Formula  Space group  Functional  Result
TaNb  I4₁/amd  DFT (PBEsol)  volume of the conventional unit cell 140.8 Å³; number of formula units Z 4
LuScPd  Pnma  r2SCAN meta-GGA  volume of the conventional unit cell 262.3 Å³; number of formula units Z 4; volume per atom 21.86 Å³
TaZn₂Al  P4/mmm  r2SCAN meta-GGA  volume of the conventional unit cell 59.60 Å³; number of formula units Z 1
tetragonal WSi₂  -  DFT (PBE)  volume of the conventional unit cell 82.25 Å³; number of atoms in the cell 6; volume per atom 13.71 Å³